Simulation summary

AlInO4Si (P6_3) | a calculation of effective masses (r²SCAN on HSE06's structure, without spin-orbit coupling) | hole effective mass in the lightest direction 3.03 mₑ | highest hole effective mass in any crystal direction 7.95 mₑ | energy separation to the next band at the valence band maximum 0.13 eV | minimum CB to CB+1 separation ΔE_min around the CBM 0.85 eV | minimum splitting between the top two valence bands near the VBM 0.00 eV
AsNaP2S3Se3 (R3) | r2SCAN | net magnetic moment μ 0.00 μB per atom
4H polytype of SiC containing 10^18.8 B dopant atoms/cm³ after growth at 1350 °C in a 10^−1 bar hydrogen ambient with anion share 0.6 | r²SCAN (remark: hydrogen from H2 or its compound with the anion, whichever gives it the lower chemical potential) | log₁₀ of the hole density in cm⁻³ 17.95 | acceptor level measured from the valence-band edge 0.165 eV | decimal logarithm of the compensation charge density in cm⁻³ 14.73 | supersaturation of the dopant 0.391 eV
Cu3MnO3 (P4_2/mnm) | PBE+U | net magnetic moment μ 0.56 μB per atom
BaIr2 (Fd-3m) | r2SCAN | largest site-resolved magnetic moment 0.28 Bohr magnetons | saturation magnetisation μ_0M_s 0.10 T | magnitude of the spin polarization at the Fermi level 4 % | energy by which FM order is favored over the best competing order 6 meV per magnetic atom
sulvanite-type Cu3NbSe4 | PBEsol | G_Hill 24.77 GPa | Hill-averaged Young's modulus 61.41 GPa | C11 85.73 GPa | C12 16.15 GPa | C44 19.67 GPa
cristobalite-like GeSe2 (I-42d) | PBEsol | mean atomic volume 26.9 Å^3/atom
Cd3F2Br2Cl2 (Fmmm) | PBEsol | mean atomic volume 28.1 Å^3/atom
BrCu (P6_3/mmc) | HSE06+D3 | calculated E_gap 2.28 eV [experiment: BrCu (cubic, F-43m): band gap = 2.94 eV (293 K)]
O3Rb2Th (C2/m), temperature: 300 | Boltzmann equation in PET-OMat, on a structure that the potential relaxed and DFT didn't | wave-like tunneling fraction of κL at 300 K from the Boltzmann transport equation with a machine learning potential 19 % | four-phonon scattering fraction for heat-carrying phonons at 300 K (BTE, MLIP) 14 % | thermal-conductivity-weighted median phonon mean free path at 300 K from the BTE with a machine-learning interatomic potential 4.2 nm
AlAs3In3P (Pm) | PBEsol | calculated minimum direct band gap 0.309 eV
Ta2Te (P4/mmm) | r²SCAN+rVV10 | formation energy -0.25 eV per atom